DFT results

- tetragonal Nb<sub>2</sub>VRu<sub>3</sub> (space group P4/mmm): r²SCAN interband ε2 (0.5 eV) 132, interband ε2 (0.75 eV) 54, interband ε2 (1 eV) 32, interband ε2 (1.25 eV) 34, interband ε2 (1.5 eV) 32, interband ε2 (2 eV) 36
- tetragonal ordered ZrIn<sub>0.8</sub>Al<sub>0.2</sub> (space group P4/mmm): r²SCAN interband ε2 (0.5 eV) 49, interband ε2 (0.75 eV) 16, interband ε2 (1 eV) 20, interband ε2 (1.25 eV) 21, interband ε2 (1.5 eV) 19, interband ε2 (2 eV) 16